DFT results

Calculations on TaF<sub>5</sub> in C2/m, #12 with r2SCAN+rVV10 yield a mean on-site interatomic force constant (IFC) for Ta of 757 N/m and a mean on-site interatomic force constant (IFC) for F of 181 N/m.

With DFT (r2SCAN), we obtain for CaTcO<sub>3</sub> in Pnma, #62 a mean on-site interatomic force constant (IFC) for Ca of 119 N/m, a mean on-site interatomic force constant (IFC) for Tc of 445 N/m and a mean on-site interatomic force constant (IFC) for O of 197 N/m.

With r2SCAN+U, we obtain for AgNi(SO<sub>4</sub>)<sub>2</sub> in P-1, #2 a mean on-site interatomic force constant (IFC) for Ag of 125 N/m, a mean on-site interatomic force constant (IFC) for Ni of 181 N/m, a mean on-site interatomic force constant (IFC) for S of 1133 N/m and a mean on-site interatomic force constant (IFC) for O of 357 N/m.

With r2SCAN+U, we obtain for Li3Ni2SbO6 in C2/m a mean on-site interatomic force constant (IFC) for Li of 44 N/m, a mean on-site interatomic force constant (IFC) for Ni of 223 N/m, a mean on-site interatomic force constant (IFC) for Sb of 617 N/m and a mean on-site interatomic force constant (IFC) for O of 201 N/m.

Calculations on Ba2CrMoO6 in I4/mmm with r2SCAN+U yield a mean on-site interatomic force constant (IFC) for Ba of 134 N/m, a mean on-site interatomic force constant (IFC) for Cr of 274 N/m, a mean on-site interatomic force constant (IFC) for Mo of 468 N/m and a mean on-site interatomic force constant (IFC) for O of 174 N/m.

Calculations on Mg2B2O5 in P-1 with DFT (r2SCAN) yield a mean on-site interatomic force constant (IFC) for Mg of 174 N/m, a mean on-site interatomic force constant (IFC) for B of 643 N/m and a mean on-site interatomic force constant (IFC) for O of 374 N/m.

Calculations on AgInW<sub>2</sub>O<sub>8</sub> in C2/c, #15 with DFT (r2SCAN) yield a mean on-site interatomic force constant (IFC) for Ag of 74 N/m, a mean on-site interatomic force constant (IFC) for In of 233 N/m, a mean on-site interatomic force constant (IFC) for W of 740 N/m and a mean on-site interatomic force constant (IFC) for O of 252 N/m.

With r2SCAN+U, we obtain for double perovskite Y2NiRuO6 a mean on-site interatomic force constant (IFC) for Y of 203 N/m, a mean on-site interatomic force constant (IFC) for Ni of 204 N/m, a mean on-site interatomic force constant (IFC) for Ru of 508 N/m and a mean on-site interatomic force constant (IFC) for O of 189 N/m.

Calculations on Pb<sub>2</sub>UTeO<sub>8</sub> in P2<sub>1</sub>/c, #14 with DFT (r2SCAN) yield a mean on-site interatomic force constant (IFC) for Pb of 93 N/m, a mean on-site interatomic force constant (IFC) for U of 674 N/m, a mean on-site interatomic force constant (IFC) for Te of 656 N/m and a mean on-site interatomic force constant (IFC) for O of 185 N/m.

Calculations on Ba3Zr2TiO9 in P-3m1 with DFT (r2SCAN) yield a mean on-site interatomic force constant (IFC) for Ba of 106 N/m, a mean on-site interatomic force constant (IFC) for Zr of 338 N/m, a mean on-site interatomic force constant (IFC) for Ti of 274 N/m and a mean on-site interatomic force constant (IFC) for O of 154 N/m.

With DFT (r2SCAN), we obtain for AgSc(SO4)2 in C2/m a mean on-site interatomic force constant (IFC) for Ag of 45 N/m, a mean on-site interatomic force constant (IFC) for Sc of 258 N/m, a mean on-site interatomic force constant (IFC) for S of 1222 N/m and a mean on-site interatomic force constant (IFC) for O of 364 N/m.

With DFT (r2SCAN), we obtain for Sr<sub>2</sub>Zn<sub>2</sub>O<sub>2</sub>TeS in P3m1, #156 a mean on-site interatomic force constant (IFC) for Sr of 106 N/m, a mean on-site interatomic force constant (IFC) for Zn of 125 N/m, a mean on-site interatomic force constant (IFC) for O of 148 N/m, a mean on-site interatomic force constant (IFC) for Te of 114 N/m and a mean on-site interatomic force constant (IFC) for S of 86 N/m.

Calculations on YB6 in Pm-3m with DFT (r2SCAN) yield a mean on-site interatomic force constant (IFC) for Y of 20 N/m and a mean on-site interatomic force constant (IFC) for B of 372 N/m.

Calculations on Ga<sub>4</sub>SnSb<sub>2</sub>Se in I-42m, #121 with r2SCAN+rVV10 yield a mean on-site interatomic force constant (IFC) for Ga of 123 N/m, a mean on-site interatomic force constant (IFC) for Sn of 155 N/m, a mean on-site interatomic force constant (IFC) for Sb of 156 N/m and a mean on-site interatomic force constant (IFC) for Se of 104 N/m.

Calculations on CsAgH<sub>2</sub> in I-42d, #122 with DFT (r2SCAN) yield a mean on-site interatomic force constant (IFC) for Cs of 33 N/m, a mean on-site interatomic force constant (IFC) for Ag of 68 N/m and a mean on-site interatomic force constant (IFC) for H of 43 N/m.

With DFT (r2SCAN), we obtain for ZrAl8C7 in R-3m a mean on-site interatomic force constant (IFC) for Zr of 219 N/m, a mean on-site interatomic force constant (IFC) for Al of 254 N/m and a mean on-site interatomic force constant (IFC) for C of 275 N/m.

With DFT (r2SCAN), we obtain for AgMgGaF<sub>6</sub> in P-31c, #163 a mean on-site interatomic force constant (IFC) for Ag of 52 N/m, a mean on-site interatomic force constant (IFC) for Mg of 198 N/m, a mean on-site interatomic force constant (IFC) for Ga of 377 N/m and a mean on-site interatomic force constant (IFC) for F of 130 N/m.

With r2SCAN+rVV10, we obtain for Ba2ScGaSe5 in Cmc21 a mean on-site interatomic force constant (IFC) for Ba of 75 N/m, a mean on-site interatomic force constant (IFC) for Sc of 109 N/m, a mean on-site interatomic force constant (IFC) for Ga of 142 N/m and a mean on-site interatomic force constant (IFC) for Se of 95 N/m.

Calculations on MgSbF<sub>6</sub> in R-3, #148 with DFT (r2SCAN) yield a mean on-site interatomic force constant (IFC) for Mg of 170 N/m, a mean on-site interatomic force constant (IFC) for Sb of 405 N/m and a mean on-site interatomic force constant (IFC) for F of 93 N/m.

With r2SCAN+rVV10, we obtain for grumiplucite (Bi<sub>2</sub>HgS<sub>4</sub>) a mean on-site interatomic force constant (IFC) for Bi of 97 N/m, a mean on-site interatomic force constant (IFC) for Hg of 124 N/m and a mean on-site interatomic force constant (IFC) for S of 98 N/m.

With DFT (r2SCAN), we obtain for Li<sub>2</sub>SnTeO<sub>6</sub> in Pnn2, #34 a mean on-site interatomic force constant (IFC) for Li of 52 N/m, a mean on-site interatomic force constant (IFC) for Sn of 437 N/m, a mean on-site interatomic force constant (IFC) for Te of 753 N/m and a mean on-site interatomic force constant (IFC) for O of 240 N/m.

Calculations on Rb2Cu(H2P2O7)2·2H2O in P-1 with DFT (r2SCAN) yield a mean on-site interatomic force constant (IFC) for Rb of 30 N/m, a mean on-site interatomic force constant (IFC) for Cu of 197 N/m, a mean on-site interatomic force constant (IFC) for H of 225 N/m, a mean on-site interatomic force constant (IFC) for P of 1039 N/m and a mean on-site interatomic force constant (IFC) for O of 413 N/m.

With r2SCAN+rVV10, we obtain for GeOSe in P21/c a mean on-site interatomic force constant (IFC) for Ge of 390 N/m, a mean on-site interatomic force constant (IFC) for O of 269 N/m and a mean on-site interatomic force constant (IFC) for Se of 141 N/m.

With DFT (r2SCAN), we obtain for Ba2Mg2CuP3 in P63/mmc a mean on-site interatomic force constant (IFC) for Ba of 71 N/m, a mean on-site interatomic force constant (IFC) for Mg of 94 N/m, a mean on-site interatomic force constant (IFC) for Cu of 50 N/m and a mean on-site interatomic force constant (IFC) for P of 102 N/m.